DFT results

DFT (r2SCAN) predicts that tetragonal Ni4Ir in I4/m has a cell volume V (Z = 2) of 114.0 Å³.
r²SCAN+U gives tetragonal Os2Mn2O7 in I4122 a cell volume V of 505.6 Å³ and a number of formula units Z of 4.
DFT (r2SCAN) predicts that orthorhombic CuBiO2 in Immm has a cell volume V (Z = 4) of 263.7 Å³.
DFT (r2SCAN) predicts that tetragonal Cu2EuKF8 in I422 has a cell volume V of 333.8 Å³ and a number of formula units Z of 2.
DFT-PBEsol gives monoclinic Zn3CaSe4 in Pm a cell volume V (8 atoms) of 200.2 Å³.
r²SCAN+rVV10 predicts that triclinic Cu2TiO6Se in P-1 has a cell volume V of 239.8 Å³ and a number of formula units Z of 2.
DFT (r2SCAN) predicts that TiTa2Au2C2 in R-3m has a cell volume V (hexagonal axes) of 292.3 Å³ and a number of atoms in the cell of 21.
r²SCAN+rVV10 predicts that rhombohedral InCd in R-3m has a cell volume V (hexagonal axes) of 141.8 Å³ and a number of atoms in the cell of 6.
MACE-MPA-0 (machine-learned potential) gives Y2NiGe3 in P6/mmm a cell volume V of 238.8 Å³, a number of formula units Z of 2 and a volume per atom of 19.90 Å³.
r²SCAN+D3 gives orthorhombic InSmBa2Te5 in Cmc21 a cell volume V of 1320 Å³ and a number of formula units Z of 4.
PET-OMat-S (machine-learned potential) predicts that rock salt lead telluride has a cell volume V (Z = 4) of 284.0 Å³.
hybrid DFT (HSE06) predicts that cubic Sb4SiS8 in F-43m has a cell volume V of 1339 Å³ and a number of formula units Z of 4.
SevenNet-l3i5+D3(BJ) (machine-learned potential) predicts that rhombohedral LuYO3 in R-3c has a cell volume V (hexagonal axes) of 414.4 Å³, a number of formula units Z of 6 and a volume per atom of 13.81 Å³.
DFT-PBE gives tetragonal GaHf5Te2 in I4/mcm a cell volume V (32 atoms) of 666.2 Å³ and a volume per atom of 20.82 Å³.
hybrid DFT (HSE06) predicts that monoclinic Lu5Y3O4 in C2 has a cell volume V (24 atoms) of 459.7 Å³.
DFT (r2SCAN) predicts that cubic InFeMnHf in F-43m has a cell volume V of 266.9 Å³ and a number of atoms in the cell of 16.
DFT (r2SCAN) gives cubic NiIrScY in F-43m a cell volume V (16 atoms) of 286.4 Å³ and a volume per atom of 17.90 Å³.
DFT (r2SCAN) gives orthorhombic Rb2O (rubidium oxide) in Pnma a cell volume V of 285.2 Å³, a number of atoms in the cell of 12 and a volume per atom of 23.77 Å³.
DFT (r2SCAN) predicts that rhombohedral Cu3LaO6 in R3m has a cell volume V (hexagonal axes, Z = 3) of 390.6 Å³ and a volume per atom of 13.02 Å³.
DFT (r2SCAN) gives orthorhombic Cs4H3Br in Pmmm a cell volume V of 305.7 Å³ and a number of formula units Z of 1.
DFT (r2SCAN) gives Sr3SiO3 in I-42m a cell volume V (28 atoms) of 517.2 Å³.
PET-OMat-S (machine-learned potential) predicts that cubic PdPtRu6 in Fm-3m has a cell volume V of 451.9 Å³ and a number of formula units Z of 4.
DFT (r2SCAN) gives monoclinic SnNi4Ge in P21/m a cell volume V (12 atoms) of 151.8 Å³ and a volume per atom of 12.65 Å³.
DFT-PBEsol gives fluorite-type platinum dialuminide in Fm-3m a cell volume V (Z = 4) of 205.0 Å³.
r²SCAN+rVV10 gives rhombohedral EuCaSe2 in R-3m a cell volume V (hexagonal axes) of 324.6 Å³ and a number of formula units Z of 3.
DFT-PBEsol gives orthorhombic Al2YLaO6 in Imm2 a cell volume V of 209.4 Å³ and a number of formula units Z of 2.
DFT (r2SCAN) predicts that V2P in Pnma has a cell volume V of 150.5 Å³, a number of formula units Z of 4 and a volume per atom of 12.54 Å³.
DFT-PBE predicts that tetragonal SnHfPb2O6 in P4/mmm has a cell volume V of 141.0 Å³ and a number of formula units Z of 1.
PET-OMAD-S (machine-learned potential) gives In4AlSb5 in I-4m2 a cell volume V (20 atoms) of 668.4 Å³.
TM predicts that Zr3Ir2CuAl3 in P-62m has a cell volume V of 151.5 Å³ and a number of formula units Z of 1.
PET-OMat-S (machine-learned potential) gives Cu5S2Se2Te in R3m a cell volume V (hexagonal axes) of 604.7 Å³ and a number of formula units Z of 3.
PET-OMat-S (machine-learned potential) predicts that tetragonal CoMgGe in P4/nmm has a cell volume V (Z = 2) of 93.80 Å³.